Calculated properties

| Formula | Space group | Theory | Remark | Result |
|---|---|---|---|---|
| Ti4Ni2N | Fd-3m | DFT (r2SCAN) | metallic, and in good metals electrons carry most of the heat | ratio of bulk modulus to shear modulus 2.02; speed of longitudinal sound waves 7.33 km s⁻¹; S-wave velocity VS 4.00 km s⁻¹; average elastic wave velocity vm 4.46 km s⁻¹; TD 569 K; lower limit of lattice thermal conductivity 1.6 W/mK |
| AuSbS2 | R-3m | r²SCAN+rVV10 | - | avg. Bader charge (Au) 0.17 e; avg. Bader charge (Sb) 1.32 e; avg. Bader charge (S) -0.75 e |
| C18H14N4O2S | #2 | r²SCAN+rVV10 | - | hole effective mass along a direction 12° from [110] 2.4 m0; hole effective mass along a direction 15° from [1−10] 17 m0; hole effective mass mh* at 3° from the (001) normal 26 m0 |
| Zn2GeSe4 | #121 | DFT (r2SCAN) | - | max. EO coefficient rij 4.68 pm/V; largest product of the cubed refractive index and the Pockels coefficient 81.3 pm/V; max. EO figure of merit n³r/εr (εr parallel to the field) 8.61 pm/V |
| diindium trisulfide | #11 | r²SCAN shifted to the HSE06 gap | - | calculated onset energy in excess of the band gap Eg 0.26 eV; direct absorption edge (α = 10 μm⁻¹) 3.38 eV; 589 nm absorption coefficient due to k-conserving transitions 0.00 per μm; ideal PCE at 0.5 μm absorber thickness (direct transitions only) 10.4 % |
| Rh(111) (Fm-3m) grown on B4C(010) (Cm) | - | r²SCAN+rVV10 | - | minimum atom–atom distance between film and substrate 1.99 angstrom |
| In2Fe2O7 | #227 | hybrid DFT (HSE06) | - | max abs(m) in Fe atomic spheres 3.61 μB |
| W2Gd2O7 | #88 | r²SCAN+U | - | energy above the convex hull 39 meV per atom; mass density 9.38 g/cm³ |